DFT results

CaMg2Sn2 (space group I4/mmm) by r2SCAN => conventional cell volume 254.9 Å³, number of atoms in the cell 10, volume per atom 25.49 Å³
BaGa2Se4 (space group I-4) by r²SCAN+rVV10 => conventional cell volume 410.9 Å³, number of atoms in the cell 14
FeCoNi (space group P3m1) by PET-OMat-S (machine-learned potential) => conventional cell volume 33.58 Å³, number of formula units Z 1, volume per atom 11.19 Å³
Zr3C2 (space group Fddd, #70) by r2SCAN => conventional cell volume 1259 Å³, number of atoms in the cell 80, volume per atom 15.74 Å³
YMn2SnSi (space group I4mm, #107) by PBEsol => conventional cell volume 173.7 Å³, number of formula units Z 2, volume per atom 17.37 Å³
Be4Se3O (space group P-43m, #215) by rSCAN => conventional cell volume 112.6 Å³, number of atoms in the cell 8
ScNi2Pd4 (space group Cmmm, #65) by PBEsol => conventional cell volume 387.8 Å³, number of formula units Z 4, volume per atom 13.85 Å³
Sc4HfZrN4 (space group C2/m, #12) by HSE06 => conventional cell volume 279.2 Å³, number of formula units Z 2, volume per atom 13.96 Å³
Mo3PtCuN (space group P213, #198) by r2SCAN => conventional cell volume (24 atoms) 308.6 Å³
CuAlSnSe4 (space group Imma, #74) by MS2 => conventional cell volume (Z = 4) 616.9 Å³, volume per atom 22.03 Å³
Ta2MoC2 (space group P4/mmm, #123) by r2SCAN => conventional cell volume (Z = 4) 242.6 Å³
TiPtS2Se2 (space group P-3m1, #164) by r²SCAN+rVV10 => conventional cell volume 123.2 Å³, number of formula units Z 1, volume per atom 20.53 Å³
Cd4SbAsBr2 (space group I-4, #82) by HSE06 => conventional cell volume (16 atoms) 538.9 Å³
TiTa2B6 (space group R-3m, #166) by r2SCAN => conventional cell volume (hexagonal axes, Z = 3) 251.6 Å³, volume per atom 9.320 Å³
Ti3Ni4Ge4 (space group Immm, #71) by PET-OMat-S (machine-learned potential) => conventional cell volume 308.3 Å³, number of formula units Z 2
lithium orthovanadate (space group Pmn21, #31) by PBE+U => conventional cell volume 175.4 Å³, number of formula units Z 2, volume per atom 10.96 Å³
Sc3S4 (space group R3m) by vdW-DF-cx => conventional cell volume (hexagonal axes, Z = 3) 416.6 Å³
Ba2Pd4AgBi3 (space group P-4m2, #115) by r²SCAN+rVV10 => conventional cell volume 250.2 Å³, number of atoms in the cell 10
Li3PSe3S (space group Cm, #8) by r2SCAN => conventional cell volume 353.7 Å³, number of formula units Z 2
Cs2Cu2CrTe4 (space group C2/m) by SevenNet-0 (machine-learned potential) => conventional cell volume (18 atoms) 566.7 Å³
ordered Si0.5Ge0.5 (space group P3m1, #156) by MACE-MPA-0 (machine-learned potential) => conventional cell volume 175.0 Å³, number of atoms in the cell 8
ZnCrSnF6 (space group Cc, #9) by r²SCAN+U => conventional cell volume (36 atoms) 554.4 Å³
LiScTl (space group P-6m2) by r2SCAN => conventional cell volume 62.76 Å³, number of atoms in the cell 3, volume per atom 20.92 Å³
Pt2CuZn (space group Fm-3m, #225) by PBEsol => conventional cell volume (16 atoms) 216.1 Å³, volume per atom 13.50 Å³